Computed values

Calculations on LaCo2Zn3 in Pmma, no. 51 with r²SCAN yield a number of 5d electrons per lanthanum atom in filled states of 2.9, a centre of gravity of the occupied La 5d states with respect to the Fermi energy of -2.33 eV, a number of 4f electrons per lanthanum atom in filled states of 0.2, a centre of gravity of the occupied La 4f states with respect to the Fermi energy of -1.59 eV, a number of 3d electrons per cobalt atom in filled states of 7.9 and a centre of gravity of the occupied Co 3d states with respect to the Fermi energy of -2.08 eV.
Calculations on Zr4GaC2As in P-6m2 with r²SCAN yield a stiffness matrix element C11 of 267 GPa, a stiffness matrix element C12 of 81.7 GPa, a stiffness matrix element C13 of 97.8 GPa, a stiffness matrix element C33 of 245 GPa and a stiffness matrix element C44 of 105 GPa.
With r2SCAN+rVV10, we obtain for CsBeScTe3 in Cmcm, no. 63 a hull distance of 0.0 meV/atom, an atomisation energy per atom of 3.89 eV/atom, a ρ_calc of 4.89 g cm⁻³ and a ΔHf (incl. SOC) of -1.146 eV/atom.
With r2SCAN+U, we obtain for CuRhTeO6 in C2/c, no. 15 a μ_Cu of 0.74 Bohr magnetons and a μ_Rh of 0.46 Bohr magnetons.
Calculations on a-SiCN:H (43 at.% Si, 11 at.% C, 19 at.% N and 27 at.% H, 2.279 g/cc) with r2SCAN with HSE06's shift (remark: a learned potential made the glass; this method failed a lab check: refractive index) yield a real part of the refractive index at 633 nm of 2.569.
Calculations on WCo3Al2 in P4/mmm, no. 123 with GGA-PBEsol (remark: without LO-TO splitting) yield a highest optical phonon frequency at Γ of 390 1/cm.
With r2SCAN with hybrid band edges, we obtain for a film of a-Si0.8Ta0.2O2.1 on GaN (remark: a learned potential made the glass) a valence band discontinuity (barrier for holes) of 2.208 eV.
With r²SCAN, we obtain for Rb2PaUO6 in P4/mmm, no. 123 a U spin moment magnitude (with SOC) of 0.86 Bohr magnetons.
With r2SCAN+rVV10, we obtain for La4P2Se in R-3m, no. 166 a number of 4p electrons per selenium atom in filled states of 4.5 and a centre of gravity of the occupied Se 4p states with respect to the Fermi energy of -4.07 eV.
With r2SCAN+rVV10, we obtain for CeSnCl6 in P-31c a ΔEf of -1.9 eV/atom.
Calculations on Co5Al4Si in P4/mmm, no. 123 with GGA-PBEsol yield a total magnetic moment per atom of 0.1 μB/atom.
Calculations on Y3Pd2In in P4/mmm, no. 123 with r²SCAN yield an electronic density of states at the Fermi level N(EF) of 0.57 per eV per atom.